First-principles data

| Crystal | Space group | Case | Method | Remark | Result |
|---|---|---|---|---|---|
| scandium iron carbide Sc2Fe17C2 | C2/m, no. 12 | - | r2SCAN meta-GGA | - | states at the Fermi level per eV per atom of its element (Sc 3d) 0.43; states at the Fermi level per eV per atom of its element (Fe 3d) 0.32; states at the Fermi level per eV per atom of its element (C 2p) 0.45 |
| sodium thallium silver bromide Na2TlAg3Br6 | C2/m, no. 12 | - | r2SCAN+rVV10 | - | nearest neighbours (Ag–Br) 2.79 Å; nearest neighbours (Na–Br) 2.94 Å; nearest neighbours (Tl–Br) 3.16 Å |
| ordered Mg0.5Zn0.25Cd0.25O | I-4, no. 82 | - | SCAN+rVV10 | - | volume 12.7 Å³ per atom |
| ordered Mg0.5Zn0.5Ag (110) | Fm-3m, no. 225 | 6.8 Å film | HSE06 hybrid DFT | - | density of states within about 0.2 eV of the Fermi level 0.364 states/eV per atom |
| Cd3Hg2SSe4 | R3m | - | DFT-LDA | doubtful: it includes the strain energy of another functional's geometry | energy of formation -0.41 eV per atom |
| A15 Nb3Rh | - | - | DFT (PBEsol) | - | highest zone-centre vibration of the computed cell 283.9 cm⁻¹; Poisson's ratio (Hill average) 0.316; longitudinal speed of sound in a polycrystal 6.002 km/s; transverse speed of sound in a polycrystal 3.113 km/s; elastic Debye temperature 406.5 K |
| zinc blende GaP | - | P-on-Ga antisite, in the growth that favours it most | r2SCAN with HSE06 band edges | - | formation energy with Fermi level at valence band top (charge +2) -0.07 eV; formation energy with Fermi level at valence band top (charge +1) 0.82 eV; formation energy with Fermi level at valence band top (charge 0) 2.12 eV; formation energy with Fermi level at valence band top (charge -1) 3.95 eV; formation energy with Fermi level at valence band top (charge -2) 6.34 eV; formation energy with Fermi level at valence band top (charge -3) 9.13 eV |
| SrCaMgSbP | Cmc21, no. 36 | - | r2SCAN and r2SCAN+rVV10 | - | refractive indices for light polarised (along a) 2.822; refractive indices for light polarised (along b) 2.771; refractive indices for light polarised (along c) 2.848 |